| crystal | space group | theory | result |
|---|---|---|---|
| cobalt ditelluride | C2/m | SevenNet-0 (machine-learned potential) | conventional cell volume (18 atoms) 403.3 Å³ |
| KFe₄Bi₁₂ | Im3̄ | r²SCAN | cell volume 957.1 Å³; number of atoms in the cell 34 |
| Cu₃MnTe₂S₂ | Cmm2 | r²SCAN | cell volume V 356.5 Å³; number of atoms in the cell 16 |
| TiS | P63/mmc | mBEEF | cell volume 58.99 Å³; number of formula units Z 2 |
| Ca2Sb3AsP2 | P1 | GGA-PBEsol | unit-cell volume 204.6 Å³; number of formula units Z 1 |
| Ni2NbSn | Fm-3m | vdW-DF3-opt2 | cell volume (Z = 4) 233.4 Å³ |
| La₂Sn₅ | Cmmm | r2SCAN+rVV10 | cell volume (Z = 4) 784.3 Å³ |
| PbHgTe2 | P3m1 | r2SCAN+D3(BJ) | unit-cell volume 306.5 Å³; number of formula units Z 2 |
| LaYCu₂Te₄ | C2/m | HSEsol | unit-cell volume 441.9 Å³; number of atoms in the cell 16 |
| Tb4HgS2 | Cmcm | r²SCAN | unit cell volume 697.2 Å³; number of formula units Z 4 |
| Pd₂AuBi₂ | P4/mbm | r²SCAN | unit cell volume (10 atoms) 210.3 Å³ |
| Rb₂Cd₂OSe₂ | C2/m | r²SCAN | unit cell volume 381.3 Å³; number of formula units Z 2 |